Computed values

Task: estimate the HSE06 result for the mercury cadmium selenide Hg4CdSe5 in I-4m2.
Answer: volume of the unit cell (20 atoms) 587.6 Å³

Task: estimate the r²SCAN+rVV10 result for Ni4Al intermetallic in I4/m.
Answer: volume of the conventional unit cell 107.7 Å³, number of formula units Z 2 and volume per atom 10.77 Å³

Q: What does PET-OMat-S (machine-learned potential) give for In3Ga2P2As3 in Imm2?
A: The unit cell volume is 519.5 Å³, the number of formula units Z is 2 and the volume per atom is 25.98 Å³.

Task: estimate the PBEsol result for In2GaAl3Sb2As4 in Cm.
Answer: conventional cell volume (24 atoms) 636.4 Å³

Task: estimate the r2SCAN result for Be3BN3 in R3m.
Answer: volume of the conventional unit cell (hexagonal axes) 137.3 Å³ and number of atoms in the cell 21

Task: estimate the PBEsol result for SiSn in P63/mmc.
Answer: unit cell volume 87.73 Å³, number of atoms in the cell 4 and volume per atom 21.93 Å³

Q: What does PBEsol give for the copper tin lead sulfide Cu4SnPbS6 in Cm?
A: The volume of the conventional unit cell is 481.3 Å³ and the number of formula units Z is 2.

Task: estimate the OFR2 result for VWFe6 intermetallic in Amm2.
Answer: cell volume 181.3 Å³ and number of formula units Z 2

Task: estimate the PET-OMat-S+D3(BJ) (machine-learned potential) result for Zr4N4BrClI2 in Ama2.
Answer: unit cell volume 1082 Å³ and number of formula units Z 4

Task: estimate the SevenNet-l3i5 (machine-learned potential) result for the copper tin antimonide CuSnSb2 in I-42d.
Answer: cell volume 478.6 Å³, number of formula units Z 4 and volume per atom 29.91 Å³

Q: What does LDA give for Pb5CdSe3Te3 in P3m1?
A: The unit-cell volume (Z = 1) is 342.1 Å³ and the volume per atom is 28.51 Å³.

Task: estimate the r²SCAN+rVV10 result for M-Nb2O5.
Answer: conventional cell volume 1581 Å³ and number of atoms in the cell 112

Task: estimate the r²SCAN+rVV10 result for half-Heusler VFeSb.
Answer: unit cell volume 196.3 Å³, number of formula units Z 4 and volume per atom 16.36 Å³

Q: What does vdW-DF3-opt2 give for AgSiAs in R3m?
A: The unit cell volume (hexagonal axes, Z = 3) is 208.7 Å³.

Task: estimate the PET-OMat-S (machine-learned potential) result for RbMgNdHg intermetallic in F-43m (remark: not the ground state).
Answer: unit cell volume 534.9 Å³, number of atoms in the cell 16 and volume per atom 33.43 Å³

Task: estimate the r2SCAN result for Mg2NiGa intermetallic in P63/mmc.
Answer: unit cell volume (Z = 2) 132.0 Å³